Computed values

r2SCAN+rVV10 with HSE06 band edges run on AgGa2AsSe2 (I-4m2), Ag_Ga (remark: further charges may be stable) finished: unpaired electron number in the q = 0 state = 0.00, unpaired electron number in the q = -1 state = 1, unpaired electron number in the q = -2 state = 0.00
r2SCAN with HSE06 band edges run on Zn2SiO4-II, Al_Si (remark: further charges may be stable) finished: unpaired electron number in the q = 0 state = 1, unpaired electron number in the q = -1 state = 0.00
r2SCAN with HSE06 band edges run on Sr2VN3 (C2/c), v_V (remark: further charges may be stable) finished: unpaired electron number in the q = +3 state = 0.00, unpaired electron number in the q = +1 state = 0.00, unpaired electron number in the q = 0 state = 1, unpaired electron number in the q = -2 state = 1, unpaired electron number in the q = -3 state = 0.00
r2SCAN+rVV10 with HSE06 band edges run on chalcopyrite CuGaTe2 (I-42d), Te on Ga's site finished: unpaired electron number in the q = +1 state = 0.00, unpaired electron number in the q = 0 state = 1, unpaired electron number in the q = -1 state = 0.00, unpaired electron number in the q = -2 state = 1, unpaired electron number in the q = -3 state = 0.00
r2SCAN+rVV10 with HSE06 band edges run on InP, Pd_i (remark: further charges may be stable) finished: unpaired electron number in the q = +1 state = 1, unpaired electron number in the q = 0 state = 0.00
r2SCAN with HSE06 band edges run on KZr(HPO4)(PO4) (P2/c), Ba on K's site, site 2e at 0 0.02 0.25 (remark: further charges may be stable) finished: unpaired electron number in the q = +1 state = 0.00, unpaired electron number in the q = 0 state = 1
r2SCAN with HSE06 band edges run on heidornite (Na2Ca3B5O8(SO4)2(OH)2Cl), Se_Cl finished: unpaired electron number in the q = +3 state = 0.00, unpaired electron number in the q = +2 state = 1, unpaired electron number in the q = +1 state = 0.00, unpaired electron number in the q = 0 state = 1, unpaired electron number in the q = -1 state = 0.00
r2SCAN+rVV10 with HSE06 band edges run on Cs2CdSn3Se8 (P212121), Cs on Cd's site finished: unpaired electron number in the q = +3 state = 0.00, unpaired electron number in the q = +1 state = 0.00, unpaired electron number in the q = 0 state = 1, unpaired electron number in the q = -1 state = 0.00
r2SCAN with HSE06 band edges run on PtSiSb (Pbca), V_Sb finished: unpaired electron number in the q = +1 state = 0.00, unpaired electron number in the q = 0 state = 1
r2SCAN+rVV10 with HSE06 band edges run on zinc-blende MgSe (F-43m), Sc_Mg (remark: further charges may be stable) finished: unpaired electron number in the q = +1 state = 0.00, unpaired electron number in the q = 0 state = 1
r2SCAN+rVV10 with HSE06 band edges run on MgAl2Se4 (R-3m), Li_Mg (remark: further charges may be stable) finished: unpaired electron number in the q = 0 state = 1, unpaired electron number in the q = -1 state = 0.00
r2SCAN with HSE06 band edges run on chalcopyrite MgSiAs2, Si_As finished: unpaired electron number in the q = +1 state = 0.00, unpaired electron number in the q = 0 state = 1, unpaired electron number in the q = -1 state = 0.00